DFT results

Q: What does phonons alone in r2SCAN, at 300 K give for N5 O1 Ti6 in No. 12?
A: The electron MFP at room temperature from r²SCAN is 2.7 nm.

Task: estimate the phonons alone in r2SCAN, at 300 K result for the Y-Mg-Ni compound Y₆MgNi₂ in No. 71.
Answer: electron MFP at room temperature from r²SCAN 1.2 nm

Q: What does phonons alone in r2SCAN, at 300 K give for the Rb-Pt-Cd compound RbPt₂Cd₃ in No. 63?
A: The electron MFP at room temperature from r²SCAN is 9.1 nm.